Q: What does HSE06 give for iron(III) bromide (R3̄)?
A: The magnetization M is 0.00 Bohr magnetons per atom.